Computed values

At the r2SCAN level, hexagonal Ni6Zn2Ge (P-62m, no. 189) shows an average partial charge on nickel by Bader partitioning of -0.10 e, an average partial charge on zinc by Bader partitioning of 0.22 e and an average partial charge on germanium by Bader partitioning of 0.13 e.

According to r2SCAN, trigonal Ca2(OH)2BrCl (P3m1, no. 156) has an average partial charge on calcium by Bader partitioning of 1.61 e, an average partial charge on oxygen by Bader partitioning of -1.37 e, an average partial charge on hydrogen by Bader partitioning of 0.57 e, an average partial charge on bromine by Bader partitioning of -0.79 e and an average partial charge on chlorine by Bader partitioning of -0.82 e.

According to r2SCAN, orthorhombic V2Ru (Cmcm, no. 63) has an average partial charge on vanadium by Bader partitioning of 0.66 e and an average partial charge on ruthenium by Bader partitioning of -1.31 e.

According to r2SCAN, monoclinic La6CO5 (C2/m, no. 12) has an average partial charge on lanthanum by Bader partitioning of 1.58 e, an average partial charge on carbon by Bader partitioning of -2.09 e and an average partial charge on oxygen by Bader partitioning of -1.48 e.